Compound; Space group; Method; Result
monoclinic diamminecadmium chloride; C2/m; r2SCAN+rVV10; "Vzz at the Cl nucleus -5.19 ×10²¹ V/m²; quadrupole asymmetry parameter for chlorine 0.30; Cl quadrupolar coupling magnitude 10.3 MHz; highest Cl NQR frequency 5.20 MHz"
TaRhIrPt; Pmmm; r2SCAN meta-GGA; "Vzz at the Ta nucleus 3.30 ×10²¹ V/m²; Ta quadrupolar coupling magnitude 253 MHz; highest Ta NQR frequency 54.1 MHz; Vzz at the Rh nucleus 2.33 ×10²¹ V/m²; quadrupole asymmetry parameter for rhodium 0.76"
orthorhombic Ca₂Au₇; Cmcm; r2SCAN meta-GGA; "Vzz at the Ca nucleus 1.17 ×10²¹ V/m²; quadrupole asymmetry parameter for calcium 0.60; Ca quadrupolar coupling magnitude 1.15 MHz; highest Ca NQR frequency 0.237 MHz"
monoclinic ordered BaSe₀.₂₅S₀.₇₅; P2/m; r2SCAN+rVV10; "Vzz at the Se nucleus -1.64 ×10²¹ V/m²; quadrupole asymmetry parameter for selenium 0.32"
orthorhombic Ca₂CuGe₃; Fmmm; r2SCAN meta-GGA; "Vzz at the Cu nucleus 3.80 ×10²¹ V/m²; quadrupole asymmetry parameter for copper 0.02; Cu quadrupolar coupling magnitude 20.2 MHz; highest Cu NQR frequency 10.1 MHz"
tetragonal V₄Cr₅Al; P4/mmm; r2SCAN meta-GGA; "Vzz at the Al nucleus -0.89 ×10²¹ V/m²; quadrupole asymmetry parameter for aluminum 0.00; Al quadrupolar coupling magnitude 3.14 MHz; highest Al NQR frequency 0.942 MHz"
monoclinic Co₅Ni; C2/m; r2SCAN meta-GGA; "Vzz at the Ni nucleus 0.82 ×10²¹ V/m²; quadrupole asymmetry parameter for nickel 0.69; Ni quadrupolar coupling magnitude 3.23 MHz; highest Ni NQR frequency 1.74 MHz"
tetragonal NaLaRhH₅; P4/nmm; r2SCAN meta-GGA; "Vzz at the Na nucleus 0.37 ×10²¹ V/m²; quadrupole asymmetry parameter for sodium 0.00; Na quadrupolar coupling magnitude 0.941 MHz; highest Na NQR frequency 0.470 MHz; Vzz at the La nucleus -3.48 ×10²¹ V/m²; quadrupole asymmetry parameter for lanthanum 0.00"
tetragonal Ni₆GaAs; P4/mmm; r2SCAN meta-GGA; "Vzz at the Ga nucleus -0.02 ×10²¹ V/m²; Vzz at the As nucleus 0.82 ×10²¹ V/m²; quadrupole asymmetry parameter for arsenic 0.00; As quadrupolar coupling magnitude 6.13 MHz; highest As NQR frequency 3.07 MHz"
orthorhombic Li₃Pd₂Sn; Fddd; r2SCAN meta-GGA; "Vzz at the Pd nucleus 11.0 ×10²¹ V/m²; quadrupole asymmetry parameter for palladium 0.66; Pd quadrupolar coupling magnitude 175 MHz; highest Pd NQR frequency 49.0 MHz; Vzz at the Sn nucleus 4.94 ×10²¹ V/m²; quadrupole asymmetry parameter for tin 0.15"
monoclinic CaIn₆Te₁₀; C2; r2SCAN+rVV10; "Vzz at the Ca nucleus -0.85 ×10²¹ V/m²; quadrupole asymmetry parameter for calcium 0.41; Ca quadrupolar coupling magnitude 0.839 MHz; highest Ca NQR frequency 0.177 MHz"
NiCuSn2; Pmma; r2SCAN meta-GGA; "Vzz at the Ni nucleus -2.18 ×10²¹ V/m²; quadrupole asymmetry parameter for nickel 0.04; Ni quadrupolar coupling magnitude 8.56 MHz; highest Ni NQR frequency 4.28 MHz; Vzz at the Cu nucleus 3.88 ×10²¹ V/m²; quadrupole asymmetry parameter for copper 0.42"
triclinic C₁₆H₁₃Cl; P1̄; r2SCAN+rVV10; "Vzz at the Cl nucleus 34.5 ×10²¹ V/m²; quadrupole asymmetry parameter for chlorine 0.13; Cl quadrupolar coupling magnitude 68.2 MHz; highest Cl NQR frequency 34.2 MHz"
tetragonal SmSF; P4/nmm; r2SCAN meta-GGA; "Vzz at the S nucleus -2.66 ×10²¹ V/m²; quadrupole asymmetry parameter for sulfur 0.00; S quadrupolar coupling magnitude 4.46 MHz; highest S NQR frequency 2.23 MHz; Vzz at the F nucleus 1.27 ×10²¹ V/m²; quadrupole asymmetry parameter for fluorine 0.00"
tetragonal Rb₃BeH₅; I4/mcm; r2SCAN meta-GGA; "Vzz at the Be nucleus -0.047 ×10²¹ V/m²; quadrupole asymmetry parameter for beryllium 0.00; Be quadrupolar coupling magnitude 0.060 MHz; highest Be NQR frequency 0.030 MHz"
HfAgGa; P-6m2; r2SCAN meta-GGA; "Vzz at the Ga nucleus 5.79 ×10²¹ V/m²; quadrupole asymmetry parameter for gallium 0.00; Ga quadrupolar coupling magnitude 23.9 MHz; highest Ga NQR frequency 12.0 MHz"
BaFeO3; P63/mmc; r2SCAN+U; "Vzz at the Fe nucleus -0.68 ×10²¹ V/m²; quadrupole asymmetry parameter for iron 0.00"
orthorhombic Ba₂La₃Cu₂CmO₁₀; Amm2; r2SCAN+U; "Vzz at the Ba nucleus -6.63 ×10²¹ V/m²; quadrupole asymmetry parameter for barium 0.29; Ba quadrupolar coupling magnitude 37.8 MHz; highest Ba NQR frequency 19.2 MHz"
orthorhombic Ra₄AsI₅; Immm; r2SCAN+rVV10; "Vzz at the As nucleus 4.94 ×10²¹ V/m²; quadrupole asymmetry parameter for arsenic 0.77; As quadrupolar coupling magnitude 37.2 MHz; highest As NQR frequency 20.3 MHz"
cubic Co₂PdTe₄; Fd3̄m; r2SCAN meta-GGA; "Vzz at the Co nucleus -0.96 ×10²¹ V/m²; quadrupole asymmetry parameter for cobalt 0.00; Co quadrupolar coupling magnitude 9.75 MHz; highest Co NQR frequency 2.09 MHz; Vzz at the Pd nucleus 0.00 ×10²¹ V/m²; Vzz at the Te nucleus 5.80 ×10²¹ V/m²"
tetragonal CaMg₃₀CoO₃₂; P4/mmm; r2SCAN+U; "Vzz at the Ca nucleus 0.05 ×10²¹ V/m²; quadrupole asymmetry parameter for calcium 0.06; Ca quadrupolar coupling magnitude 0.050 MHz; highest Ca NQR frequency 0.011 MHz; Vzz at the Co nucleus 10.7 ×10²¹ V/m²; quadrupole asymmetry parameter for cobalt 0.08"
monoclinic La₂ScIn; P2₁/m; r2SCAN meta-GGA; "Vzz at the Sc nucleus 2.89 ×10²¹ V/m²; quadrupole asymmetry parameter for scandium 0.43; Sc quadrupolar coupling magnitude 15.4 MHz; highest Sc NQR frequency 3.24 MHz; Vzz at the In nucleus -4.64 ×10²¹ V/m²; quadrupole asymmetry parameter for indium 0.49"
orthorhombic NbVPt₂; Cmmm; r2SCAN meta-GGA; "Vzz at the Nb nucleus 1.98 ×10²¹ V/m²; Nb quadrupolar coupling magnitude 15.3 MHz; highest Nb NQR frequency 2.51 MHz; Vzz at the V nucleus 1.69 ×10²¹ V/m²"
triclinic NiMn₃Cm₄O₁₂; P1̄; r2SCAN+U; "Vzz at the Ni nucleus -2.59 ×10²¹ V/m²; quadrupole asymmetry parameter for nickel 0.96; Ni quadrupolar coupling magnitude 10.1 MHz; highest Ni NQR frequency 5.79 MHz"
Ir3Te2Se6; R-3; r2SCAN meta-GGA; "Vzz at the Te nucleus 23.2 ×10²¹ V/m²; quadrupole asymmetry parameter for tellurium 0.00; Vzz at the Se nucleus -31.0 ×10²¹ V/m²; quadrupole asymmetry parameter for selenium 0.92"
La6BiSb2Se3; C2/m; r2SCAN+rVV10; "Vzz at the Bi nucleus 3.25 ×10²¹ V/m²; quadrupole asymmetry parameter for bismuth 0.19; Bi quadrupolar coupling magnitude 33.2 MHz; highest Bi NQR frequency 5.51 MHz; Vzz at the Sb nucleus 1.77 ×10²¹ V/m²; quadrupole asymmetry parameter for antimony 0.11"
MgCoMnO4; P2/m; r2SCAN+U; "Vzz at the Mg nucleus 0.74 ×10²¹ V/m²; quadrupole asymmetry parameter for magnesium 0.98; Mg quadrupolar coupling magnitude 3.57 MHz; highest Mg NQR frequency 0.948 MHz; Vzz at the Co nucleus 10.3 ×10²¹ V/m²; quadrupole asymmetry parameter for cobalt 0.53"
orthorhombic ZrIrPdCu; Pmmm; r2SCAN meta-GGA; "Vzz at the Zr nucleus 2.66 ×10²¹ V/m²; quadrupole asymmetry parameter for zirconium 0.21; Zr quadrupolar coupling magnitude 11.3 MHz; highest Zr NQR frequency 3.37 MHz; Vzz at the Pd nucleus 8.59 ×10²¹ V/m²; quadrupole asymmetry parameter for palladium 0.60"
monoclinic NaAgMnTe₃; P2₁/m; r2SCAN+rVV10; "Vzz at the Mn nucleus 0.99 ×10²¹ V/m²; quadrupole asymmetry parameter for manganese 0.74; Mn quadrupolar coupling magnitude 7.93 MHz; highest Mn NQR frequency 2.19 MHz"
orthorhombic ZnCr₂PaO₈; F222; r2SCAN+U; "Vzz at the Zn nucleus 2.69 ×10²¹ V/m²; quadrupole asymmetry parameter for zinc 0.13; Zn quadrupolar coupling magnitude 7.94 MHz; highest Zn NQR frequency 2.37 MHz"
tetragonal SrPd₂Ag₄; I4/mmm; r2SCAN meta-GGA; "Vzz at the Sr nucleus 0.51 ×10²¹ V/m²; quadrupole asymmetry parameter for strontium 0.00; Sr quadrupolar coupling magnitude 3.73 MHz; highest Sr NQR frequency 0.621 MHz; Vzz at the Pd nucleus -3.66 ×10²¹ V/m²; quadrupole asymmetry parameter for palladium 0.00"
rhombohedral K₃Na₃ZnF₈; R3̄m; r2SCAN meta-GGA; "Vzz at the K nucleus -4.12 ×10²¹ V/m²; quadrupole asymmetry parameter for potassium 0.11; K quadrupolar coupling magnitude 6.00 MHz; highest K NQR frequency 3.01 MHz; Vzz at the Na nucleus 0.92 ×10²¹ V/m²; quadrupole asymmetry parameter for sodium 0.21"